Simulation summary

Q: What does PBEsol give for LaOF (space group R-3m) (on the lattice of YOF)?
A: The mean NN distance is 2.298 Å and the La-site bond length averaged over the 8 nearest neighbours is 2.330 Å.

Q: What does an independent-particle absorption spectrum (r2SCAN+rVV10, shifted to HSE06's gap) give for monoclinic Cd<sub>2</sub>Cl<sub>5</sub>CN (space group Cm)?
A: The birefringence (λ = 589 nm) is 0.600, the RI at 589 nm is 1.84 and the calculated absorption onset relative to the band gap is 0.53 eV.

Q: What does r²SCAN give for tetragonal MnSr<sub>2</sub>O<sub>3</sub>Cl (space group P4/nmm)?
A: The ρ is 4.74 g/cm³, the cohesive energy is 5.12 eV atom⁻¹ and the total DOS at the Fermi energy is 0.14 per eV per atom.

Q: What does LDA give for tetragonal RuTiCN (space group P4/mmm)?
A: The volume is 9.4 Å³ per atom.

Task: estimate the HSEsol result for monoclinic WCl<sub>4</sub> (space group C2/m).
Answer: calculated VBM–CBM gap 1.24 eV

Q: What does r²SCAN give for orthorhombic NiZrHf (space group Fmmm)?
A: The formation energy from the elements is -0.32 eV atom⁻¹.

Task: estimate the PBEsol result for trigonal Al<sub>3</sub>TiCo (space group P3m1).
Answer: volume 15.5 Å³ per atom

Q: What does HSE06 give for tetragonal LiKTe (space group P4/nmm) (+2% uniaxial strain along [001])?
A: The calculated VBM–CBM gap is 3.18 eV.

Q: What does r²SCAN give for SrRhTl3 (space group Pm-3m)?
A: The magnetization M is 0.00 Bohr magnetons per atom.

Task: estimate the PBEsol result for hexagonal TiCsBr<sub>3</sub> (space group P6<sub>3</sub>/mmc) (remark: doubtful).
Answer: spin polarization around the Fermi energy 80.09 % and highest spin moment of any atom 1.052 μ_B

Q: What does HSE06 give for monoclinic CuPd<sub>2</sub>Rb<sub>3</sub>Te<sub>2</sub> (space group C2/m)?
A: The calculated minimum direct band gap is 1.21 eV.

Task: estimate the PBEsol result for rammelsbergite (NiAs<sub>2</sub>).
Answer: bulk resistivity at room temperature 16.0 uOhm cm